Calculated properties

With HSE06+BSE, we obtain for MgSnP$_{2}$O$_{8}$ in C2/m a binding energy E$_{bind}$ of the lowest momentum-direct exciton of 0.848 eV and a BSE refractive index at 589 nm of 1.734.
With HSE06+BSE, we obtain for B1 magnesia a binding energy E$_{bind}$ of the lowest momentum-direct exciton of 0.615 eV, an E$_{opt}$ (first bright exciton) of 5.979 eV and a BSE refractive index at 589 nm of 1.774. In experiments on MgO (Fm-3m), the exciton binding energy is 80 meV and the refractive index is 1.736 (visible spectrum).